With r2SCAN+rVV10, we obtain for AgPb2HCl6 (space group P21/c) a ⟨q_Bader⟩(Ag) of 0.64 e, a ⟨q_Bader⟩(Pb) of 1.36 e, a ⟨q_Bader⟩(H) of 0.40 e and a ⟨q_Bader⟩(Cl) of -0.63 e. With r2SCAN+rVV10, we obtain for UBaLiTe3 (space group Cmcm, No. 63) a ⟨q_Bader⟩(Li) of 0.87 e, a ⟨q_Bader⟩(Ba) of 1.43 e, a ⟨q_Bader⟩(U) of 1.69 e and a ⟨q_Bader⟩(Te) of -1.33 e. Calculations on VNb2Sb (space group P4_2/mmc, No. 131) with r2SCAN meta-GGA yield a ⟨q_Bader⟩(Nb) of 0.37 e, a ⟨q_Bader⟩(V) of 0.47 e and a ⟨q_Bader⟩(Sb) of -1.20 e. With r2SCAN meta-GGA, we obtain for CdNi4Ho (space group F-43m, No. 216) a ⟨q_Bader⟩(Ho) of 1.51 e, a ⟨q_Bader⟩(Ni) of -0.40 e and a ⟨q_Bader⟩(Cd) of 0.09 e. With r2SCAN meta-GGA, we obtain for RuNiMnGe (space group F-43m, No. 216) a ⟨q_Bader⟩(Mn) of 0.74 e, a ⟨q_Bader⟩(Ni) of -0.14 e, a ⟨q_Bader⟩(Ru) of -0.69 e and a ⟨q_Bader⟩(Ge) of 0.09 e. Calculations on Ga4InMg5 (space group P4/mmm, No. 123) with r2SCAN meta-GGA yield a ⟨q_Bader⟩(Mg) of 1.53 e, a ⟨q_Bader⟩(In) of -1.26 e and a ⟨q_Bader⟩(Ga) of -1.60 e. With r2SCAN meta-GGA, we obtain for In3Sc2 (space group P4/m, No. 83) a ⟨q_Bader⟩(Sc) of 1.33 e and a ⟨q_Bader⟩(In) of -0.89 e. With r2SCAN+rVV10, we obtain for AuTeSe (space group P2/c, No. 13) a ⟨q_Bader⟩(Au) of -0.07 e, a ⟨q_Bader⟩(Te) of 0.27 e and a ⟨q_Bader⟩(Se) of -0.20 e. With r2SCAN meta-GGA, we obtain for ZrAg3F8 (space group Pm-3m, No. 221) a ⟨q_Bader⟩(Ag) of 1.02 e, a ⟨q_Bader⟩(Zr) of 2.90 e and a ⟨q_Bader⟩(F) of -0.75 e. Calculations on P11I3 (space group Cm, No. 8) with r2SCAN+rVV10 yield a ⟨q_Bader⟩(P) of 0.03 e and a ⟨q_Bader⟩(I) of -0.09 e. With r2SCAN meta-GGA, we obtain for AlRu2Y6 (space group Immm, No. 71) a ⟨q_Bader⟩(Y) of 1.18 e, a ⟨q_Bader⟩(Ru) of -2.53 e and a ⟨q_Bader⟩(Al) of -2.06 e. With r2SCAN+rVV10, we obtain for Bi2MnY6 (space group P-62m, No. 189) a ⟨q_Bader⟩(Y) of 1.19 e, a ⟨q_Bader⟩(Mn) of -2.90 e and a ⟨q_Bader⟩(Bi) of -2.11 e. With r2SCAN meta-GGA, we obtain for Zn8Pt6Mg (space group R-3, No. 148) a ⟨q_Bader⟩(Mg) of 1.62 e, a ⟨q_Bader⟩(Pt) of -1.02 e and a ⟨q_Bader⟩(Zn) of 0.56 e. Calculations on PtHoSi (space group Pnma, No. 62) with r2SCAN meta-GGA yield a ⟨q_Bader⟩(Ho) of 1.68 e, a ⟨q_Bader⟩(Pt) of -1.76 e and a ⟨q_Bader⟩(Si) of 0.08 e. Calculations on AgPd4Sr (space group F-43m, No. 216) with r2SCAN meta-GGA yield a ⟨q_Bader⟩(Sr) of 1.38 e, a ⟨q_Bader⟩(Pd) of -0.36 e and a ⟨q_Bader⟩(Ag) of 0.06 e. With r2SCAN+U, we obtain for VY2O5 (space group P2_12_12_1, No. 19) a ⟨q_Bader⟩(Y) of 2.25 e, a ⟨q_Bader⟩(V) of 2.20 e and a ⟨q_Bader⟩(O) of -1.34 e.